With r2SCAN+U, we obtain for WCe6O12 [R-3] a resistivity times mean free path along worst axis of 299 ×10⁻¹⁶ Ω m² and a spin polarisation of current of 100 %. Calculations on Sn3SbTe2 [I4mm] with r2SCAN+rVV10 yield a resistivity times mean free path along worst axis of 39.4 ×10⁻¹⁶ Ω m². Calculations on Rh3Ru2 [C2/m] with DFT-r2SCAN yield a resistivity times mean free path along worst axis of 5.29 ×10⁻¹⁶ Ω m². Calculations on Cu2Pd5La4 [P2/m] with DFT-r2SCAN yield a resistivity times mean free path along worst axis of 27.1 ×10⁻¹⁶ Ω m². Calculations on PdLa2Ge3 [Imm2] with DFT-r2SCAN yield a resistivity times mean free path along worst axis of 29.1 ×10⁻¹⁶ Ω m². With DFT-r2SCAN, we obtain for Rh2CoCr [Pmmm] a resistivity times mean free path along worst axis of 10.1 ×10⁻¹⁶ Ω m². With DFT-r2SCAN, we obtain for Pt2MgP [Pnma] a resistivity times mean free path along worst axis of 85.2 ×10⁻¹⁶ Ω m². With DFT-r2SCAN, we obtain for Pt9In2Sn [P4/mmm] a resistivity times mean free path along worst axis of 17.3 ×10⁻¹⁶ Ω m². With DFT-r2SCAN, we obtain for NbZr5C6 [C2/m] a resistivity times mean free path along worst axis of 19.7 ×10⁻¹⁶ Ω m². Calculations on SnPd6Mg5 [Cmmm] with DFT-r2SCAN yield a resistivity times mean free path along worst axis of 12.6 ×10⁻¹⁶ Ω m². With DFT-r2SCAN, we obtain for Sr3Ru2Ge7 [Cmmm] a resistivity times mean free path along worst axis of 48.4 ×10⁻¹⁶ Ω m². With DFT-r2SCAN, we obtain for AlFe2Sc8 [C2/m] a resistivity times mean free path along worst axis of 48.6 ×10⁻¹⁶ Ω m². Calculations on SnRh2Ac [R-3m] with DFT-r2SCAN yield a resistivity times mean free path along worst axis of 29.9 ×10⁻¹⁶ Ω m². Calculations on Nb3Ti3Ge4 [Amm2] with DFT-r2SCAN yield a resistivity times mean free path along worst axis of 28.2 ×10⁻¹⁶ Ω m². Calculations on Pt3RhMg4 [I4/mmm] with DFT-r2SCAN yield a resistivity times mean free path along worst axis of 18.9 ×10⁻¹⁶ Ω m². Calculations on Pt3RhSi4 [Pm] with DFT-r2SCAN yield a resistivity times mean free path along worst axis of 23.5 ×10⁻¹⁶ Ω m². With DFT-r2SCAN, we obtain for SnPd14Te [P4/mmm] a resistivity times mean free path along worst axis of 15.1 ×10⁻¹⁶ Ω m². Calculations on Pt5MnGe [P4/mmm] with DFT-r2SCAN yield a resistivity times mean free path along worst axis of 12.8 ×10⁻¹⁶ Ω m² and a spin polarisation of current of 26 %. With DFT-r2SCAN, we obtain for Al6GaAg12 [R-3] a resistivity times mean free path along worst axis of 15.9 ×10⁻¹⁶ Ω m². Calculations on Ag4SrAs2 [P4_2/mnm] with DFT-r2SCAN yield a resistivity times mean free path along worst axis of 66.3 ×10⁻¹⁶ Ω m². With DFT-r2SCAN, we obtain for SnGaHf4N2 [P-6m2] a resistivity times mean free path along worst axis of 22.6 ×10⁻¹⁶ Ω m². Calculations on Ga4Zn3AgBa2 [P-4m2] with DFT-r2SCAN yield a resistivity times mean free path along worst axis of 23.5 ×10⁻¹⁶ Ω m². Calculations on Cu3Se2Br [Cc] with DFT-r2SCAN yield a resistivity times mean free path along worst axis of 21.5 ×10⁻¹⁶ Ω m². Calculations on Cu5Ge2Se7 [C2] with DFT-r2SCAN yield a resistivity times mean free path along worst axis of 50.8 ×10⁻¹⁶ Ω m². Calculations on Sn2Au5Sr2 [C2/m] with DFT-r2SCAN yield a resistivity times mean free path along worst axis of 26.6 ×10⁻¹⁶ Ω m². With DFT-r2SCAN, we obtain for Au6PdHf [C2/m] a resistivity times mean free path along worst axis of 16.8 ×10⁻¹⁶ Ω m². Calculations on IrNi3 [I4/mmm] with DFT-r2SCAN yield a resistivity times mean free path along worst axis of 9.97 ×10⁻¹⁶ Ω m² and a spin polarisation of current of 6 %. With DFT-r2SCAN, we obtain for Ag2CaSbS4 [I-4m2] a resistivity times mean free path along worst axis of 65.1 ×10⁻¹⁶ Ω m². Calculations on LaZn2Al2 [I4/mmm] with DFT-r2SCAN yield a resistivity times mean free path along worst axis of 16.6 ×10⁻¹⁶ Ω m². With r2SCAN+U, we obtain for IrCuBiO5 [P-1] a resistivity times mean free path along worst axis of 66.9 ×10⁻¹⁶ Ω m². Calculations on CeEuP2 [R-3m] with r2SCAN+rVV10 yield a resistivity times mean free path along worst axis of 118 ×10⁻¹⁶ Ω m² and a spin polarisation of current of 98 %. Calculations on Hf4CoRh3 [I4/mmm] with DFT-r2SCAN yield a resistivity times mean free path along worst axis of 13.9 ×10⁻¹⁶ Ω m².